First-principles data

PBEsol predicts that W3Mo4 intermetallic (space group No. 160) has a unit-cell volume (hexagonal axes, 21 atoms) of 334.2 Å³ and a volume per atom of 15.91 Å³.